Calculated properties

We ran r2SCAN meta-GGA on SrLaScO4 (Cmc21) and found that its magnetic moment is 0.0 μB per atom.

We ran r²SCAN+rVV10 on SrIn2Ta2O7 (I4/mmm) and found that its magnetic moment is 0.0 μB per atom.

We ran r2SCAN meta-GGA on As2BeSi (Pmc21) and found that its magnetic moment is 0.0 μB per atom.

When Au3RbS2 (P-3m1) is calculated with r²SCAN+rVV10, the magnetic moment is 0.0 μB per atom.

We ran r2SCAN meta-GGA on Al2IrTa (Fm-3m) and found that its magnetic moment is 0.6 μB per atom.

When B2Co3Pr (P6/mmm) is calculated with DFT (PBE) (remark: 4f moments left out), the magnetic moment is 0.0 μB per atom.

We ran DFT (PBE) on Cu3Au-type Mn3Rh and found that its magnetic moment is 0.4 μB per atom.

When AlAsO4 (P3121) is calculated with r²SCAN+rVV10, the magnetic moment is 0.0 μB per atom.

When F16Li4O7Re4Se (P1) is calculated with r²SCAN+rVV10, the magnetic moment is 0.0 μB per atom.

When GeO4Zr (I41/a) is calculated with HSE06 hybrid DFT, the magnetic moment is 0.0 μB per atom.

When Cl2Mo3Nb2O13 (Pm) is calculated with r²SCAN+rVV10, the magnetic moment is 0.0 μB per atom.

When HgS4SnTl2 (I-42m) is calculated with HSEsol, the magnetic moment is 0.0 μB per atom.

We ran HSE06 hybrid DFT on AsPuSe (P4/nmm) and found that its magnetic moment is 0.0 μB per atom.

When CsCuK2O2 (I4/mmm) is calculated with r2SCAN meta-GGA, the magnetic moment is 0.0 μB per atom.

We ran r2SCAN meta-GGA on Rh2Sn3 (P-3m1) and found that its magnetic moment is 0.0 μB per atom.

We ran r2SCAN meta-GGA on Cd6Mg11Sr2 (R-3m) and found that its magnetic moment is 0.0 μB per atom.

When Ba3O7SiV (P21) is calculated with r²SCAN+U (remark: the magnetic order is undecided), the magnetic moment is 0.1 μB per atom.

We ran r²SCAN+U on CeCs2I6Sr (C2/m) (remark: the magnetic order is undecided) and found that its magnetic moment is 0.2 μB per atom.

When Li7Nb7O8S6 (P3) is calculated with r2SCAN meta-GGA, the magnetic moment is 0.0 μB per atom.

When δ3-MoN is calculated with r2SCAN meta-GGA, the magnetic moment is 0.0 μB per atom.

We ran r2SCAN meta-GGA on Ti3Cu4 (I4/mmm) (remark: the magnetic order is undecided) and found that its magnetic moment is 0.0 μB per atom.

When B16Ti7Zr6 (Immm) is calculated with r2SCAN meta-GGA, the magnetic moment is 0.0 μB per atom.

We ran r2SCAN meta-GGA on CaF4Li2 (I4/mmm) and found that its magnetic moment is 0.0 μB per atom.

When LaCuOTe (P4/nmm) is calculated with r2SCAN meta-GGA, the magnetic moment is 0.0 μB per atom.

When B4Lu3Ru9Si2 (P6/mmm) is calculated with r2SCAN meta-GGA, the magnetic moment is 0.0 μB per atom.

We ran r2SCAN meta-GGA on Cs2IO6 (Cmmm) and found that its magnetic moment is 0.2 μB per atom.

When CaCdHf2O6 (Pmn21) is calculated with r2SCAN meta-GGA, the magnetic moment is 0.0 μB per atom.

When Li2Rb2S4Ti (C222) is calculated with HSE06 hybrid DFT, the magnetic moment is 0.0 μB per atom.

When AgIr (P4/mmm) is calculated with TPSS, the magnetic moment is 0.4 μB per atom.

When O7TiV2 (C2) is calculated with r2SCAN meta-GGA, the magnetic moment is 0.0 μB per atom.

When HfInPt2 (Fm-3m) is calculated with r2SCAN meta-GGA, the magnetic moment is 0.0 μB per atom.

We ran r²SCAN+rVV10 on F3KTi (I4/mcm) (remark: the magnetic order is undecided) and found that its magnetic moment is 0.0 μB per atom.